Compound  Symmetry  System  Theory  Remark  Result
HfSeHBr  R3m  -  G0W0+BSE  -  EB of the lowest-lying direct exciton 0.292 eV; photon energy of the first optically allowed exciton resonance 3.246 eV; refractive index at λ = 589 nm from the Bethe–Salpeter equation 2.829
YCr6Ge6  Amm2  -  r2SCAN meta-GGA  -  number of electrons in occupied 4d states per Y atom 2.3; occupied Y 4d band centre relative to EF -3.18 eV; number of electrons in occupied 3d states per Cr atom 5.1; occupied Cr 3d band centre relative to EF -2.38 eV; number of electrons in occupied 4s states per Ge atom 1.4; occupied Ge 4s band centre relative to EF -9.07 eV
InTeS  P21/c  -  r2SCAN + SOC  -  spin splitting ΔEVB 0.00 meV; linear-in-k valence-band spin-splitting parameter 0.00 eV Å; spin splitting of the conduction band 0.00 meV; CB spin-splitting coefficient α 0.00 eV Å
C6H6BrN  P21/m  at 3 GPa  rVV10  doubtful  orientationally averaged effective hole mass (harmonic average) 2.749 m₀
HoIrF7  P21  -  r2SCAN meta-GGA  4f levels left out  energy above the convex hull 0.0 meV/atom; ρ 6.45 g/cc; total magnetic moment μ_tot excluding 4f electrons 1 μB per formula unit; ΔEf with SOC -2.949 eV per atom
Sr2Ni3CuP4  P-4m2  -  r2SCAN meta-GGA  -  shear modulus G 61.7 GPa; elastic modulus (E) 155 GPa; negative ratio of transverse to axial strain 0.26; ρ 5.70 g/cc; bulk modulus B 107 GPa; universal anisotropy factor AU 0.32
Hf2CoRh  P4/mmm  -  r2SCAN meta-GGA  -  ⟨V_Bader⟩(Hf) 13.8 Å3; ⟨V_Bader⟩(Co) 17.3 Å3; ⟨V_Bader⟩(Rh) 21.9 Å3
SrLaON  R3m  at T = 300 K  r2SCAN meta-GGA  -  lattice contribution to the thermal conductivity parallel to a 6.4 W m⁻¹ K⁻¹; lattice contribution to the b-axis thermal conductivity 6.4 W m⁻¹ K⁻¹; lattice thermal conductivity along the c axis 4.4 W m⁻¹ K⁻¹
HfSn3O8  P2  at 12 GPa  GGA-PBEsol  -  CBM effective mass 0.30 m₀
MoCu3S4  P-43m  -  GGA-PBEsol  -  net magnetic moment μ 0.06 μB/atom
8H-SiC  P63mc  P on Si's site, site 2b at 1/3 2/3 0.38, in the growth that favours it most  r2SCAN with HSE06 band edges  further charges may be stable  defect formation energy at mid-gap -0.09 eV
NaLaSn2O6  R3  at the lattice parameters of NaLaTi2O6  HSE12s  -  calculated band-gap energy 5.87 eV